DFT results

Task: estimate the r2SCAN with HSE06 band edges result for a Se-site vacancy in BiRuSe (P2$_1$/c, #14).
Answer: 0–0 transition energy for hole capture starting from charge state -2 0.66 eV, lattice reorganization energy λ (h⁺ capture, initial q = -2) 0.11 eV, average phonon energy ⟨ħω⟩ for hole trapping at a defect of charge -2 19 meV, lower bound on the electron–phonon coupling strength (Huang–Rhys S) for hole capture at defect charge -2 5.6, classical energy barrier for hole capture by multiphonon emission at charge -2 0.72 eV and peak photon energy emitted if hole capture by the -2 charge state is radiative 0.55 eV

Task: estimate the r2SCAN+rVV10 with HSE06 band edges result for Pm on W's site in WSeS (P-3m1) (remark: further charges may be stable).
Answer: ZPL energy for electron capture by the 0 charge state 1.07 eV, E$_{rel}$ (e⁻ capture at q = 0) 0.08 eV, average phonon energy for electron capture in charge state 0 20 meV, lower bound on the Huang–Rhys factor S for electron capture in charge state 0 3.9, classical nonradiative multiphonon (NMP) barrier for electron capture in charge state 0 3.26 eV and luminescence peak if a centre of charge 0 captures an electron radiatively 1.00 eV

Task: estimate the r2SCAN with HSE06 band edges result for the H interstitial in Ba$_3$Te$_2$O$_9$ (P6$_3$/mmc, #194).
Answer: 0–0 transition energy for hole capture starting from charge state -1 2.98 eV, lattice reorganization energy λ (h⁺ capture, initial q = -1) 1.01 eV, average phonon energy ⟨ħω⟩ for hole trapping at a defect of charge -1 55 meV, lower bound on the electron–phonon coupling strength (Huang–Rhys S) for hole capture at defect charge -1 18.3, classical energy barrier for hole capture by multiphonon emission at charge -1 0.96 eV and peak photon energy emitted if hole capture by the -1 charge state is radiative 1.97 eV

Task: estimate the HSE06 hybrid DFT result for a Ca dopant on a Si site in 4H-SiC (on the 2a site, fractional coordinates 0, 0, 0).
Answer: 0–0 transition energy for hole capture starting from charge state -2 1.61 eV, lattice reorganization energy λ (h⁺ capture, initial q = -2) 0.40 eV, average phonon energy ⟨ħω⟩ for hole trapping at a defect of charge -2 65 meV, lower bound on the electron–phonon coupling strength (Huang–Rhys S) for hole capture at defect charge -2 6.1, classical energy barrier for hole capture by multiphonon emission at charge -2 0.92 eV and peak photon energy emitted if hole capture by the -2 charge state is radiative 1.21 eV

Task: estimate the r2SCAN+rVV10 with HSE06 band edges result for a Te-site vacancy in Bi$_6$SiTe$_{10}$ (R$\bar{3}$m, #166) (Wyckoff 6c, x = 0, y = 0, z = 0.18) (remark: further charges may be stable; By its imaginary polar vibration the perfect crystal would distort at 0 K, and these numbers are for the undistorted form).
Answer: ZPL energy for electron capture by the +1 charge state 0.70 eV, E$_{rel}$ (e⁻ capture at q = +1) 0.25 eV, average phonon energy for electron capture in charge state +1 10 meV, lower bound on the Huang–Rhys factor S for electron capture in charge state +1 24.7, classical nonradiative multiphonon (NMP) barrier for electron capture in charge state +1 0.20 eV and luminescence peak if a centre of charge +1 captures an electron radiatively 0.45 eV

Q: What does r2SCAN with HSE06 band edges give for a S dopant on a F site in AgBiF$_4$ (P4/mmm, #123)?
A: The ZPL energy for electron capture by the 0 charge state is 1.95 eV, the E$_{rel}$ (e⁻ capture at q = 0) is 1.07 eV, the average phonon energy for electron capture in charge state 0 is 34 meV, the lower bound on the Huang–Rhys factor S for electron capture in charge state 0 is 31.2, the classical nonradiative multiphonon (NMP) barrier for electron capture in charge state 0 is 0.18 eV and the luminescence peak if a centre of charge 0 captures an electron radiatively is 0.89 eV.

Q: What does r2SCAN with HSE06 band edges give for a N dopant on a Ge site in ordered Ge$_{0.3125}$Si$_{0.6875}$ (P1, #1) (on the 1a site, fractional coordinates 0.0, 0.87, 0.37)?
A: The 0–0 transition energy for hole capture starting from charge state -1 is 0.68 eV, the lattice reorganization energy λ (h⁺ capture, initial q = -1) is 0.26 eV, the average phonon energy ⟨ħω⟩ for hole trapping at a defect of charge -1 is 27 meV, the lower bound on the electron–phonon coupling strength (Huang–Rhys S) for hole capture at defect charge -1 is 9.7, the classical energy barrier for hole capture by multiphonon emission at charge -1 is 0.16 eV and the peak photon energy emitted if hole capture by the -1 charge state is radiative is 0.41 eV.

Task: estimate the r2SCAN+rVV10 with HSE06 band edges result for a N-site vacancy in C$_5$H$_5$AgClN$_3$O$_3$ (P2$_1$2$_1$2, #18) (Wyckoff 4c, x = 0.07, y = 0.65, z = 0.17).
Answer: 0–0 transition energy for hole capture starting from charge state -1 2.61 eV, lattice reorganization energy λ (h⁺ capture, initial q = -1) 0.60 eV, average phonon energy ⟨ħω⟩ for hole trapping at a defect of charge -1 116 meV, classical energy barrier for hole capture by multiphonon emission at charge -1 1.68 eV, peak photon energy emitted if hole capture by the -1 charge state is radiative 2.01 eV and emission linewidth at 300 K for hole capture by the -1 charge state 0.63 eV

Task: estimate the r2SCAN+rVV10 with HSE06 band edges result for Sb on Sn's site in Ag2SnTeSe2 (Cmc21).
Answer: ZPL energy for electron capture by the +1 charge state 0.42 eV, E$_{rel}$ (e⁻ capture at q = +1) 0.18 eV, average phonon energy for electron capture in charge state +1 17 meV, lower bound on the Huang–Rhys factor S for electron capture in charge state +1 10.4, classical nonradiative multiphonon (NMP) barrier for electron capture in charge state +1 0.08 eV and luminescence peak if a centre of charge +1 captures an electron radiatively 0.24 eV

Task: estimate the r2SCAN with HSE06 band edges result for a Si dopant on a Ga site in LiGaW$_2$O$_8$ (P2/c, #13) (remark: further charges may be stable).
Answer: 0–0 transition energy for hole capture starting from charge state 0 3.76 eV, lattice reorganization energy λ (h⁺ capture, initial q = 0) 0.93 eV, average phonon energy ⟨ħω⟩ for hole trapping at a defect of charge 0 78 meV, lower bound on the electron–phonon coupling strength (Huang–Rhys S) for hole capture at defect charge 0 11.9, classical energy barrier for hole capture by multiphonon emission at charge 0 2.15 eV and peak photon energy emitted if hole capture by the 0 charge state is radiative 2.83 eV

Q: What does r2SCAN with HSE06 band edges give for a Si dopant on a vanadium site in V$_2$WO$_8$ (Cm, #8) (on the 2a site, fractional coordinates 0.38, 0, 0.21) (remark: further charges may be stable)?
A: The 0–0 transition energy for hole capture starting from charge state -1 is 1.57 eV and the classical energy barrier for hole capture by multiphonon emission at charge -1 is 0.12 eV.

Q: What does r2SCAN with HSE06 band edges give for the Cu interstitial in NaBH$_4$ (P4$_2$/nmc, #137) (remark: further charges may be stable)?
A: The 0–0 transition energy for hole capture starting from charge state -1 is 5.92 eV, the lattice reorganization energy λ (h⁺ capture, initial q = -1) is 1.37 eV, the average phonon energy ⟨ħω⟩ for hole trapping at a defect of charge -1 is 70 meV, the lower bound on the electron–phonon coupling strength (Huang–Rhys S) for hole capture at defect charge -1 is 19.6 and the peak photon energy emitted if hole capture by the -1 charge state is radiative is 4.55 eV.

Q: What does r2SCAN+rVV10 with HSE06 band edges give for S vacancy in LaSbS2Br2 (P21/c) (site 4e at 0.16 0.07 0.81) (remark: further charges may be stable)?
A: The ZPL energy for electron capture by the +1 charge state is 1.62 eV, the E$_{rel}$ (e⁻ capture at q = +1) is 0.75 eV, the average phonon energy for electron capture in charge state +1 is 13 meV, the lower bound on the Huang–Rhys factor S for electron capture in charge state +1 is 58.5, the classical nonradiative multiphonon (NMP) barrier for electron capture in charge state +1 is 0.26 eV and the luminescence peak if a centre of charge +1 captures an electron radiatively is 0.87 eV.

Q: What does r2SCAN with HSE06 band edges give for an O dopant on a Se site in RuSe$_2$ (Pa$\bar{3}$, #205) (remark: further charges may be stable)?
A: The ZPL energy for electron capture by the +1 charge state is 0.90 eV, the E$_{rel}$ (e⁻ capture at q = +1) is 0.58 eV, the average phonon energy for electron capture in charge state +1 is 24 meV, the lower bound on the Huang–Rhys factor S for electron capture in charge state +1 is 24.0 and the classical nonradiative multiphonon (NMP) barrier for electron capture in charge state +1 is 0.04 eV.

Q: What does r2SCAN with HSE06 band edges give for an Y-site vacancy in Y$_6$WO$_{12}$ (R$\bar{3}$, #148)?
A: The ZPL energy for electron capture by the -2 charge state is 2.65 eV, the E$_{rel}$ (e⁻ capture at q = -2) is 1.20 eV, the average phonon energy for electron capture in charge state -2 is 49 meV, the lower bound on the Huang–Rhys factor S for electron capture in charge state -2 is 24.3, the classical nonradiative multiphonon (NMP) barrier for electron capture in charge state -2 is 0.44 eV and the luminescence peak if a centre of charge -2 captures an electron radiatively is 1.45 eV.

Task: estimate the r2SCAN with HSE06 band edges result for S vacancy in Zn3BeS4 (I-42m) (remark: further charges may be stable).
Answer: ZPL energy for electron capture by the +2 charge state 2.05 eV, E$_{rel}$ (e⁻ capture at q = +2) 0.89 eV, average phonon energy for electron capture in charge state +2 19 meV, lower bound on the Huang–Rhys factor S for electron capture in charge state +2 47.0, classical nonradiative multiphonon (NMP) barrier for electron capture in charge state +2 0.38 eV and luminescence peak if a centre of charge +2 captures an electron radiatively 1.17 eV

Task: estimate the r2SCAN with HSE06 band edges result for Al on Ge's site in Li2CaGeO4 (I-42m).
Answer: ZPL energy for electron capture by the 0 charge state 4.36 eV, E$_{rel}$ (e⁻ capture at q = 0) 1.46 eV, average phonon energy for electron capture in charge state 0 60 meV, lower bound on the Huang–Rhys factor S for electron capture in charge state 0 24.4, classical nonradiative multiphonon (NMP) barrier for electron capture in charge state 0 1.44 eV and luminescence peak if a centre of charge 0 captures an electron radiatively 2.90 eV

Q: What does r2SCAN with HSE06 band edges give for a F dopant on an O site in LaV$_3$O$_9$ (P2$_1$/m, #11) (4f site at (0.28, 0.11, 0.78))?
A: The 0–0 transition energy for hole capture starting from charge state 0 is 2.44 eV, the lattice reorganization energy λ (h⁺ capture, initial q = 0) is 0.86 eV, the average phonon energy ⟨ħω⟩ for hole trapping at a defect of charge 0 is 79 meV, the lower bound on the electron–phonon coupling strength (Huang–Rhys S) for hole capture at defect charge 0 is 10.9, the classical energy barrier for hole capture by multiphonon emission at charge 0 is 0.72 eV and the peak photon energy emitted if hole capture by the 0 charge state is radiative is 1.58 eV.

Q: What does DD-RSH-CAM give for Be on Si's site in alpha-Si3N4 (P31c) (site 6c at 0.09 0.83 0.29) (remark: further charges may be stable)?
A: The ZPL energy for electron capture by the -1 charge state is 4.86 eV, the E$_{rel}$ (e⁻ capture at q = -1) is 1.03 eV, the average phonon energy for electron capture in charge state -1 is 94 meV, the lower bound on the Huang–Rhys factor S for electron capture in charge state -1 is 10.9, the classical nonradiative multiphonon (NMP) barrier for electron capture in charge state -1 is 3.55 eV and the luminescence peak if a centre of charge -1 captures an electron radiatively is 3.82 eV.

Task: estimate the r2SCAN with HSE06 band edges result for a Nb-site vacancy in Ba$_2$AlNbO$_6$ (Fm$\bar{3}$m, #225).
Answer: ZPL energy for electron capture by the -4 charge state 2.53 eV, E$_{rel}$ (e⁻ capture at q = -4) 0.52 eV, average phonon energy for electron capture in charge state -4 69 meV, lower bound on the Huang–Rhys factor S for electron capture in charge state -4 7.6, classical nonradiative multiphonon (NMP) barrier for electron capture in charge state -4 1.94 eV and luminescence peak if a centre of charge -4 captures an electron radiatively 2.01 eV

Q: What does r2SCAN with HSE06 band edges give for a Co dopant on a Zn site in Zn$_2$Si$_2$As$_3$P (C2, #5)?
A: The 0–0 transition energy for hole capture starting from charge state -1 is 1.17 eV, the lattice reorganization energy λ (h⁺ capture, initial q = -1) is 0.16 eV, the average phonon energy ⟨ħω⟩ for hole trapping at a defect of charge -1 is 27 meV, the lower bound on the electron–phonon coupling strength (Huang–Rhys S) for hole capture at defect charge -1 is 5.8, the classical energy barrier for hole capture by multiphonon emission at charge -1 is 1.65 eV and the peak photon energy emitted if hole capture by the -1 charge state is radiative is 1.01 eV.

Q: What does r2SCAN with HSE06 band edges give for a Zn-site vacancy in Zn$_2$GeSiN$_4$ (I$\bar{4}$, #82) (Wyckoff 2c, x = 0, y = 0.5, z = 0.25)?
A: The ZPL energy for electron capture by the -1 charge state is 2.23 eV, the E$_{rel}$ (e⁻ capture at q = -1) is 0.66 eV, the average phonon energy for electron capture in charge state -1 is 74 meV, the lower bound on the Huang–Rhys factor S for electron capture in charge state -1 is 9.0, the classical nonradiative multiphonon (NMP) barrier for electron capture in charge state -1 is 0.93 eV and the luminescence peak if a centre of charge -1 captures an electron radiatively is 1.57 eV.

Q: What does r2SCAN with HSE06 band edges give for a Cl dopant on an O site in beta-SnB$_4$O$_7$ (on the 2a site, fractional coordinates 0, 0.77, 0.34) (remark: further charges may be stable)?
A: The 0–0 transition energy for hole capture starting from charge state 0 is 4.19 eV, the lattice reorganization energy λ (h⁺ capture, initial q = 0) is 1.55 eV, the average phonon energy ⟨ħω⟩ for hole trapping at a defect of charge 0 is 57 meV, the lower bound on the electron–phonon coupling strength (Huang–Rhys S) for hole capture at defect charge 0 is 27.1, the classical energy barrier for hole capture by multiphonon emission at charge 0 is 1.13 eV and the peak photon energy emitted if hole capture by the 0 charge state is radiative is 2.64 eV.

Q: What does r2SCAN with HSE06 band edges give for a Si dopant on an As site in BiAsO$_4$ (P2$_1$/c, #14) (remark: further charges may be stable)?
A: The ZPL energy for electron capture by the 0 charge state is 3.81 eV, the E$_{rel}$ (e⁻ capture at q = 0) is 1.41 eV, the average phonon energy for electron capture in charge state 0 is 56 meV, the classical nonradiative multiphonon (NMP) barrier for electron capture in charge state 0 is 1.02 eV, the luminescence peak if a centre of charge 0 captures an electron radiatively is 2.40 eV and the emission FWHM at 300 K for electron capture in charge state 0 is 0.74 eV.

Task: estimate the r2SCAN with HSE06 band edges result for a S-site vacancy in SrAgSF (P4/nmm, #129) (remark: further charges may be stable; The perfect crystal gains by a distortion that a defect or a carrier set off in another calculation, so it is probably unstable at 0 K, and these numbers are for the undistorted form).
Answer: ZPL energy for electron capture by the +1 charge state 1.39 eV, E$_{rel}$ (e⁻ capture at q = +1) 0.58 eV, average phonon energy for electron capture in charge state +1 21 meV, lower bound on the Huang–Rhys factor S for electron capture in charge state +1 27.1, classical nonradiative multiphonon (NMP) barrier for electron capture in charge state +1 0.29 eV and luminescence peak if a centre of charge +1 captures an electron radiatively 0.82 eV

Task: estimate the r2SCAN with HSE06 band edges result for the Li interstitial in beta-BeO.
Answer: 0–0 transition energy for hole capture starting from charge state 0 7.77 eV, lattice reorganization energy λ (h⁺ capture, initial q = 0) 2.54 eV, average phonon energy ⟨ħω⟩ for hole trapping at a defect of charge 0 93 meV, lower bound on the electron–phonon coupling strength (Huang–Rhys S) for hole capture at defect charge 0 27.3, classical energy barrier for hole capture by multiphonon emission at charge 0 2.70 eV and peak photon energy emitted if hole capture by the 0 charge state is radiative 5.24 eV

Q: What does r2SCAN+rVV10 with HSE06 band edges give for a Hg-on-S antisite defect in Rb$_2$Hg$_3$S$_4$ (Ibam, #72) (remark: further charges may be stable)?
A: The 0–0 transition energy for hole capture starting from charge state 0 is 1.45 eV, the lattice reorganization energy λ (h⁺ capture, initial q = 0) is 0.79 eV, the average phonon energy ⟨ħω⟩ for hole trapping at a defect of charge 0 is 13 meV, the classical energy barrier for hole capture by multiphonon emission at charge 0 is 0.14 eV, the peak photon energy emitted if hole capture by the 0 charge state is radiative is 0.66 eV and the emission linewidth at 300 K for hole capture by the 0 charge state is 0.48 eV.

Q: What does r2SCAN with HSE06 band edges give for a Nb dopant on a Ti site in Sr$_2$Ti$_3$O$_8$ (C2/m, #12) (4h position, fractional coordinates 0, 0.27, 0.5) (remark: further charges may be stable)?
A: The 0–0 transition energy for hole capture starting from charge state 0 is 3.66 eV, the lattice reorganization energy λ (h⁺ capture, initial q = 0) is 0.99 eV, the average phonon energy ⟨ħω⟩ for hole trapping at a defect of charge 0 is 66 meV, the lower bound on the electron–phonon coupling strength (Huang–Rhys S) for hole capture at defect charge 0 is 14.9, the classical energy barrier for hole capture by multiphonon emission at charge 0 is 1.81 eV and the peak photon energy emitted if hole capture by the 0 charge state is radiative is 2.67 eV.

Task: estimate the r2SCAN with HSE06 band edges result for a Se-site vacancy in CoPSe (Pbca, #61).
Answer: ZPL energy for electron capture by the +1 charge state 0.83 eV, E$_{rel}$ (e⁻ capture at q = +1) 0.24 eV, average phonon energy for electron capture in charge state +1 16 meV, lower bound on the Huang–Rhys factor S for electron capture in charge state +1 14.9, classical nonradiative multiphonon (NMP) barrier for electron capture in charge state +1 0.35 eV and luminescence peak if a centre of charge +1 captures an electron radiatively 0.59 eV

Q: What does r2SCAN with HSE06 band edges give for a Mg dopant on a Cu site in chalcopyrite CuBSe$_2$?
A: The 0–0 transition energy for hole capture starting from charge state 0 is 2.24 eV, the lattice reorganization energy λ (h⁺ capture, initial q = 0) is 0.52 eV, the average phonon energy ⟨ħω⟩ for hole trapping at a defect of charge 0 is 27 meV, the lower bound on the electron–phonon coupling strength (Huang–Rhys S) for hole capture at defect charge 0 is 19.4 and the peak photon energy emitted if hole capture by the 0 charge state is radiative is 1.72 eV.

Q: What does r2SCAN with HSE06 band edges give for a Zr dopant on an Y site in Y$_2$(CN$_2$)$_3$ (R$\bar{3}$c, #167)?
A: The 0–0 transition energy for hole capture starting from charge state 0 is 3.86 eV, the lattice reorganization energy λ (h⁺ capture, initial q = 0) is 0.65 eV, the average phonon energy ⟨ħω⟩ for hole trapping at a defect of charge 0 is 105 meV, the lower bound on the electron–phonon coupling strength (Huang–Rhys S) for hole capture at defect charge 0 is 6.2, the classical energy barrier for hole capture by multiphonon emission at charge 0 is 3.98 eV and the peak photon energy emitted if hole capture by the 0 charge state is radiative is 3.21 eV.

Task: estimate the r2SCAN with HSE06 band edges result for Ga on Bi's site in Bi3Ga5O12 (Ia-3d) (remark: further charges may be stable).
Answer: 0–0 transition energy for hole capture starting from charge state -2 2.97 eV, lattice reorganization energy λ (h⁺ capture, initial q = -2) 1.53 eV, average phonon energy ⟨ħω⟩ for hole trapping at a defect of charge -2 39 meV, lower bound on the electron–phonon coupling strength (Huang–Rhys S) for hole capture at defect charge -2 39.3, classical energy barrier for hole capture by multiphonon emission at charge -2 0.34 eV and peak photon energy emitted if hole capture by the -2 charge state is radiative 1.44 eV